First-principles data

Formula & Space group & Functional & Result \\
\hline
PtFe & R-3m & MEAM (force field) & cell volume V (hexagonal axes, 6 atoms) 81.03 Å³; volume per atom 13.50 Å³ \\
HfO2 & P-3m1 & rev-vdW-DF2 & cell volume V 40.54 Å³; number of atoms in the cell 3 \\
chalcopyrite CuInSe2 & I-42d & SevenNet-l3i5 (machine-learned potential) & cell volume V (16 atoms) 406.3 Å³ \\
Mn(BF4)F & C2/c & r2SCAN+U & cell volume V 367.1 Å³; number of atoms in the cell 28 \\
LaZnSi & P6_3/mmc & r²SCAN & cell volume V 135.2 Å³; number of formula units Z 2 \\
ZnIn4GeN6 & Cm & SevenNet-0 (machine-learned potential) & cell volume V 350.7 Å³; number of formula units Z 2 \\
LiZnN & P-43m & LDA & cell volume V 115.3 Å³; number of atoms in the cell 12 \\
Hf3Pb & Pm-3m & PET-OMat-S (machine-learned potential) & cell volume V 89.73 Å³; number of formula units Z 1 \\
W2MoGeSi5 & Cm & SevenNet-l3i5 (machine-learned potential) & cell volume V 251.9 Å³; number of formula units Z 2 \\
Cd2AsP3 & C2 & PET-OMAD-S (machine-learned potential) & cell volume V 269.3 Å³; number of formula units Z 2; volume per atom 22.44 Å³ \\
Ta3Nb5Pt2 & Amm2 & PBEsol & cell volume V (20 atoms) 339.8 Å³ \\
BeSi(AsO4)2 & P-4 & r²SCAN & cell volume V (12 atoms) 165.1 Å³ \\
BaAu2Zn3 & Cmcm & r²SCAN & cell volume V 498.7 Å³; number of formula units Z 4 \\
TiRhAgSn & F-43m & MS1 & cell volume V (Z = 4) 265.7 Å³ \\
TiCu & R-3m & PET-MAD-S 1.6 (machine-learned potential) & cell volume V (hexagonal axes, 6 atoms) 84.41 Å³; volume per atom 14.07 Å³ \\
La3Zn2Al & P4/mmm & PBEsol & cell volume V (Z = 1) 152.9 Å³ \\
Sn3Ge7 & R3m & PET-OMat-S (machine-learned potential) & cell volume V (hexagonal axes) 831.1 Å³; number of formula units Z 3 \\
InGa5N6 & Cm & PET-OMAD-S (machine-learned potential) & cell volume V 288.5 Å³; number of atoms in the cell 24 \\
NbW3Te8 & P-6m2 & LDA & cell volume V (12 atoms) 292.0 Å³ \\
Rb3Bi2Br9 & P-3m1 & PBE & cell volume V 569.2 Å³; number of atoms in the cell 14 \\
LaZr3N4 & Pm-3m & r²SCAN & cell volume V (8 atoms) 109.0 Å³ \\
LaScCo4Ni2C2 & I4/mmm & HSE06 & cell volume V 235.1 Å³; number of formula units Z 2 \\
Na2CrF6 & P42/mnm & r²SCAN & cell volume V (Z = 2) 235.8 Å³ \\
GaAlBP3 & P3m1 & PET-MAD-S 1.6 (machine-learned potential) & cell volume V (6 atoms) 104.4 Å³; volume per atom 17.41 Å³ \\
Cu6AlGe & P-6m2 & LDA & cell volume V 94.03 Å³; number of formula units Z 1; volume per atom 11.75 Å³ \\
NbWRu6Si4 & I4/mmm & r²SCAN & cell volume V 318.2 Å³; number of atoms in the cell 24 \\
TaMo2Te2Se4 & P3m1 & r2SCAN+rVV10 & cell volume V 209.1 Å³; number of atoms in the cell 9 \\
Cu2Mn3O8 & C2/m & r²SCAN & cell volume V 260.0 Å³; number of atoms in the cell 26; volume per atom 10.00 Å³ \\
La2CuCdAs2O2 & P-4m2 & r²SCAN & cell volume V 156.8 Å³; number of formula units Z 1 \\
Li4NiTaO6 & C2 & r2SCAN+U & cell volume V (Z = 2) 213.8 Å³; volume per atom 8.910 Å³ \\
LaPd4Ga8 & I4/mmm & r²SCAN & cell volume V 435.2 Å³; number of formula units Z 2; volume per atom 16.74 Å³ \\
Al3AsSeS2 & Pm & r²SCAN & cell volume V (Z = 1) 159.8 Å³ \\